Simulation summary

γ-Li3PS4
functional: r²SCAN
largest electro-optic tensor element rij: 0.93 pm/V
maximum electro-optic figure of merit n³r: 7.06 pm/V
maximum n³r/ε with ε along the applied field: 1.19 pm/V

Rb2Te2 (P-62m)
functional: r²SCAN and r²SCAN+rVV10
largest electro-optic tensor element rij: 0.22 pm/V
maximum electro-optic figure of merit n³r: 1.19 pm/V
maximum n³r/ε with ε along the applied field: 0.26 pm/V

Li4Ta3NbO12 (R3)
functional: r²SCAN
largest electro-optic tensor element rij: 26.4 pm/V
maximum electro-optic figure of merit n³r: 270 pm/V
maximum n³r/ε with ε along the applied field: 8.56 pm/V

Ag2CdSiTe2Se2 (C2)
functional: r²SCAN and r²SCAN+rVV10
largest electro-optic tensor element rij: 8.23 pm/V
maximum electro-optic figure of merit n³r: 201 pm/V
maximum n³r/ε with ε along the applied field: 18.1 pm/V

Li2SnSe3 (Cc)
functional: r²SCAN and r²SCAN+rVV10
largest electro-optic tensor element rij: 5.93 pm/V
maximum electro-optic figure of merit n³r: 71.3 pm/V
maximum n³r/ε with ε along the applied field: 7.93 pm/V

Ag2Al2SeS3 (C2)
functional: r²SCAN
largest electro-optic tensor element rij: 2.30 pm/V
maximum electro-optic figure of merit n³r: 29.7 pm/V
maximum n³r/ε with ε along the applied field: 3.75 pm/V

ZnTa2O6 (Imm2)
functional: r²SCAN
largest electro-optic tensor element rij: 16.0 pm/V
maximum electro-optic figure of merit n³r: 173 pm/V
maximum n³r/ε with ε along the applied field: 6.23 pm/V

Cu3VTe2S2 (Cmm2)
functional: r²SCAN
largest electro-optic tensor element rij: 1.45 pm/V
maximum electro-optic figure of merit n³r: 36.4 pm/V
maximum n³r/ε with ε along the applied field: 3.84 pm/V

ZnAl2TeSe3 (P1)
functional: r²SCAN and r²SCAN+rVV10
largest electro-optic tensor element rij: 3.23 pm/V
maximum electro-optic figure of merit n³r: 48.4 pm/V
maximum n³r/ε with ε along the applied field: 5.49 pm/V

SrGa2O4 (P21)
functional: r²SCAN
largest electro-optic tensor element rij: 1.86 pm/V
maximum electro-optic figure of merit n³r: 10.3 pm/V
maximum n³r/ε with ε along the applied field: 1.08 pm/V